First-principles data

Bi4Ta2O11 (P-1)
functional: DFT (r2SCAN)
remark: doubtful: two programs disagree under PBEsol
mean electron mass: 2.20 electron masses

YScIn2N4 (P4mm)
functional: MS0
mean electron mass: 0.34 electron masses

Y2Ga2AlBAs6 (C2)
functional: DFT (r2SCAN)
mean electron mass: 0.25 electron masses

SrMg2P2 (I4/mmm)
functional: TASK
mean electron mass: 0.29 electron masses

ordered CdS0.6Te0.4 (Imm2)
functional: hybrid DFT (HSE06)
mean electron mass: 0.13 electron masses

SiF2O3S2 (P3121)
functional: r2SCAN+D3(BJ)
mean electron mass: 1.93 electron masses

CuN4O10 (P21/m)
functional: r2SCAN+rVV10
mean electron mass: 27.00 electron masses

Ge3STe2 (Cm)
functional: DFT (r2SCAN)
mean electron mass: 0.21 electron masses

β-vanadium(V) oxide
functional: r2SCAN+rVV10
mean electron mass: 1.20 electron masses

BaNaSeF (P4/nmm)
functional: hybrid DFT (HSE06)
mean electron mass: 0.34 electron masses

Fe5Nb(PO4)6 (P1)
functional: r2SCAN+U
mean electron mass: 21.00 electron masses

TlInThCl6 (P-31c)
functional: r2SCAN+rVV10
mean electron mass: 15.00 electron masses

KGeAs (P3m1)
functional: DFT (PBEsol)
remark: doubtful: the gap is so narrow that the bands may be inverted
mean electron mass: 0.13 electron masses

LiPuI3 (P21/m)
functional: r2SCAN+rVV10
mean electron mass: 17.00 electron masses

ZrSi2C3 (Pmm2)
functional: DFT (r2SCAN)
mean electron mass: 0.37 electron masses

Sr2ZnCoO2Se2 (P3m1)
functional: DFT (r2SCAN)
mean electron mass: 5.90 electron masses

Cs2BaThS4 (P2/m)
functional: r2SCAN+rVV10
mean electron mass: 0.64 electron masses

ordered K0.75Na0.25Cl2F (I4/mmm)
functional: DFT (PBEsol)
mean electron mass: 0.50 electron masses

K2TbDyS4 (P2/m)
functional: r2SCAN+rVV10
mean electron mass: 0.55 electron masses

NaIn(IO3)4 (P21/c)
functional: r2SCAN+rVV10
mean electron mass: 2.30 electron masses

KNaSeO4 (I-4)
functional: DFT (r2SCAN)
mean electron mass: 0.63 electron masses

C4H6CaN6O8P2 (P21/c)
functional: r2SCAN+rVV10
mean electron mass: 8.60 electron masses

Ca2AgAlTe4 (I-42m)
functional: DFT (r2SCAN)
mean electron mass: 0.23 electron masses

Mg2CdS2Se (Cmc21)
functional: AM05
mean electron mass: 0.22 electron masses

C6H6NBr (P21/m)
functional: r2SCAN+rVV10
mean electron mass: 4.20 electron masses

barium sodium niobate (NaBa2Nb5O15) (P4bm)
functional: DFT (r2SCAN)
mean electron mass: 1.40 electron masses

C12H9GdN2O8 (Cc)
functional: r2SCAN+rVV10
mean electron mass: 4.30 electron masses

K2PbHfTe4 (P2/m)
functional: r2SCAN+rVV10
mean electron mass: 0.50 electron masses

SnBi2ZrO6 (R3)
functional: DFT (PBEsol)
mean electron mass: 0.68 electron masses

Mg2YBiO6 (R3)
functional: hybrid DFT (HSE06)
mean electron mass: 0.53 electron masses

C8H12Cl2O4 (P21/c)
functional: r2SCAN+rVV10
mean electron mass: 8.80 electron masses

Tl2Hg2PdCl8 (C2/m)
functional: r2SCAN+rVV10
mean electron mass: 2.40 electron masses